DFT results

With r2SCAN+rVV10 and r2SCAN, we obtain for CsDyCdSe3 (Cmcm) a Frohlich coupling strength for holes of 2.45, a binding energy of the hole polaron of 50 meV, a polaron-renormalised hole mass of 1.2 m₀ and an average longitudinal optical (LO) phonon energy of 20 meV.
Calculations on SrCa2SnSe4 (P2/m) with r2SCAN+rVV10 and r2SCAN yield a Frohlich coupling strength for holes of 2.64, a binding energy of the hole polaron of 59 meV, a polaron-renormalised hole mass of 1.3 m₀ and an average longitudinal optical (LO) phonon energy of 21 meV.